DFT results

InAl2P2Bi (space group I-4m2) by GGA-PBEsol => elastic constant C13 47.61 GPa, elastic constant C33 91.92 GPa, elastic constant C44 40.25 GPa, Poisson's ratio (Hill average) 0.281, longitudinal speed of sound in a polycrystal 4.703 km/s, transverse speed of sound in a polycrystal 2.596 km/s
Mn₅CoZn₄ (space group No. 123) by r²SCAN => elastic constant C13 88.28 GPa, elastic constant C33 122.3 GPa, elastic constant C44 103.6 GPa, largest spin moment on one atom 3.925 μB, Poisson's ratio (Hill average) 0.260, longitudinal speed of sound in a polycrystal 5.019 km/s
lanthanum lutetium oxide (space group No. 156) by GGA-PBEsol => elastic constant C13 90.31 GPa, elastic constant C33 154.0 GPa, elastic constant C44 70.67 GPa, Poisson's ratio (Hill average) 0.394, longitudinal speed of sound in a polycrystal 4.582 km/s, transverse speed of sound in a polycrystal 1.921 km/s
ordered Cs₂RbSb₀.₅P₀.₅ (space group No. 187) by r²SCAN => elastic constant C13 5.09 GPa, elastic constant C33 24.41 GPa, elastic constant C44 3.70 GPa, Poisson's ratio (Hill average) 0.315, longitudinal speed of sound in a polycrystal 2.214 km/s, transverse speed of sound in a polycrystal 1.150 km/s
ordered Cd₀.₂Zn₀.₈S (space group No. 160) by GGA-PBEsol => elastic constant C13 46.50 GPa, elastic constant C33 139.7 GPa, elastic constant C44 24.53 GPa, Poisson's ratio (Hill average) 0.324, longitudinal speed of sound in a polycrystal 5.074 km/s, transverse speed of sound in a polycrystal 2.588 km/s
ordered Li₃As₀.₅Sb₀.₅ (space group No. 187) by r²SCAN => elastic constant C13 2.23 GPa, elastic constant C33 84.74 GPa, elastic constant C44 18.85 GPa, Poisson's ratio (Hill average) 0.172, longitudinal speed of sound in a polycrystal 5.012 km/s, transverse speed of sound in a polycrystal 3.154 km/s